Ca3Ag2Ge (P4/mmm, no. 123) by DFT-PBEsol -> cell volume V (Z = 1) 141.7 Å³
YCoZn4 (P-6m2) by DFT-r2SCAN -> cell volume V (6 atoms) 95.58 Å³, volume per atom 15.93 Å³
Na2CuAs (Cmcm) by DFT-r2SCAN -> cell volume V 331.0 Å³, number of atoms in the cell 16, volume per atom 20.69 Å³
EuPt4B (P6/mmm, no. 191) by DFT-r2SCAN -> cell volume V 197.8 Å³, number of atoms in the cell 12
In3GaN4 (Pm, no. 6) by PET-MAD-S 1.6 (machine-learned potential) -> cell volume V 230.8 Å³, number of formula units Z 2
Ca3Hf2TaN6 (C2/m, no. 12) by DFT-r2SCAN -> cell volume V (24 atoms) 302.9 Å³
BeHfSiO5 (P1, no. 1) by DFT-r2SCAN -> cell volume V 87.28 Å³, number of formula units Z 1
SrLaC4 (I41/amd, no. 141) by DFT-r2SCAN -> cell volume V 426.5 Å³, number of atoms in the cell 24
Cd2HgAsI3 (Pm, no. 6) by DFT-PBEsol -> cell volume V (Z = 1) 260.9 Å³
Ca3CePd4 (P4/mmm, no. 123) by DFT-r2SCAN -> cell volume V 176.4 Å³, number of atoms in the cell 8
CaCr(PO4)2 (C2/m, no. 12) by r2SCAN+U -> cell volume V (24 atoms) 280.6 Å³
NpCoC2 (Amm2, no. 38) by DFT-r2SCAN -> cell volume V 99.12 Å³, number of atoms in the cell 8
CsGaO2 (P212121, no. 19) by DFT-PBEsol -> cell volume V (Z = 4) 278.9 Å³, volume per atom 17.43 Å³
La2CoReO6 (P21/c) by DFT-r2SCAN -> cell volume V 253.8 Å³, number of formula units Z 2
Si2H6Te (Pnn2) by r2SCAN+D4 -> cell volume V 300.2 Å³, number of formula units Z 2
CsAuF6 (cesium hexafluoroaurate) (R-3m, no. 166) by SCAN+rVV10 -> cell volume V (hexagonal axes) 417.6 Å³, number of formula units Z 3